1. Bi1 O6 Rh1 Ti1 (space group P312, no. 149): r²SCAN solar absorptance of an opaque sample 63 %, T_vis of a 10 nm film 73 %, width of the hyperbolic region 0.00 eV, mean interband ε″ (800–2500 nm) 18
2. BaCd2SbP (space group P3m1): r2SCAN+rVV10 solar absorptance of an opaque sample 62 %, T_vis of a 10 nm film 31 %, width of the hyperbolic region 0.00 eV, mean interband ε″ (800–2500 nm) 2.0
3. sulphotsumoite (Bi₃Te₂S): r2SCAN+rVV10 solar absorptance of an opaque sample 47 %, T_vis of a 10 nm film 11 %, width of the hyperbolic region 0.00 eV, mean interband ε″ (800–2500 nm) 12
4. F5 Hg2 Si1 (space group Cm, no. 8): r2SCAN+rVV10 solar absorptance of an opaque sample 64 %, width of the hyperbolic region 3.26 eV, mean interband ε″ (800–2500 nm) 0.00
5. Tl4Se2S (space group Cmcm): r2SCAN+rVV10 solar absorptance of an opaque sample 66 %, T_vis of a 10 nm film 47 %, width of the hyperbolic region 0.00 eV, mean interband ε″ (800–2500 nm) 9.8
6. Ag2 Ge1 Hg1 Se2 Te2 (space group Fmm2, no. 42): r2SCAN+rVV10 solar absorptance of an opaque sample 68 %, T_vis of a 10 nm film 53 %, width of the hyperbolic region 0.00 eV, mean interband ε″ (800–2500 nm) 5.2
7. pilsenite (Bi₄Te₃): r2SCAN+rVV10 solar absorptance of an opaque sample 34 %, T_vis of a 10 nm film 7 %, width of the hyperbolic region 0.00 eV, mean interband ε″ (800–2500 nm) 36
8. La4 Si1 Sn1 Te2 (space group P2/m, no. 10): r2SCAN+rVV10 solar absorptance of an opaque sample 62 %, T_vis of a 10 nm film 41 %, width of the hyperbolic region 0.00 eV, mean interband ε″ (800–2500 nm) 14
9. CuGaTiSe3 (space group Cmcm): r²SCAN solar absorptance of an opaque sample 56 %, T_vis of a 10 nm film 34 %, width of the hyperbolic region 0.00 eV, mean interband ε″ (800–2500 nm) 15
10. Cu6InO8 (space group Fm-3m): r²SCAN solar absorptance of an opaque sample 74 %, T_vis of a 10 nm film 66 %, mean interband ε″ (800–2500 nm) 7.2